DFT results

We ran r2SCAN on Ag5Mg3 (P4/mmm, tetragonal) and found that its formation energy is -0.2 eV per atom. When AgYZn3 (Cmcm, orthorhombic) is calculated with r2SCAN, the formation energy is -0.3 eV per atom. When Al5CsS8 (C2/m, monoclinic) is calculated with HSE06 (remark: doubtful: it includes the strain energy of another functional's geometry), the formation energy is -1.2 eV per atom. We ran r2SCAN on HfLi2MgN8Y2Zr3 (P1, triclinic) and found that its formation energy is -1.6 eV per atom.